Simulation summary

r²SCAN+rVV10 with HSE06 band edges predicts that V<sub>Se</sub> in Re<sub>6</sub>Se<sub>7</sub>I<sub>4</sub> [R3c, rhombohedral] (crystallographic site 18b, atomic coordinates (0.07, 0.37, 0.17)) has an ε(+1/0) − E<sub>v</sub> of 0.28 eV, an E<sub>c</sub> − ε(+1/0) of 2.21 eV, an ε(0/-1) − E<sub>v</sub> of 2.14 eV and an E<sub>c</sub> − ε(0/-1) of 0.35 eV.